1. U2Rb2CsO7 [Cmcm, #63]: r²SCAN+U total ms (with SOC) 0.94 μB per formula unit
2. RhLa4Te3 [P2/c, #13]: r²SCAN+rVV10 total ms (with SOC) 0.89 μB per formula unit
3. Bi2GaY6 [P-62m, #189]: r²SCAN+rVV10 total ms (with SOC) 6.02 μB per formula unit
4. Pt3Sc5 [P4/ncc, #130]: r²SCAN total ms (with SOC) 0.00 μB per formula unit
5. SnCu5Y12 [Immm, #71]: r²SCAN total ms (with SOC) 0.71 μB per formula unit
6. PtNi3Y2Ge4 [P-4m2, #115]: r²SCAN total ms (with SOC) 0.78 μB per formula unit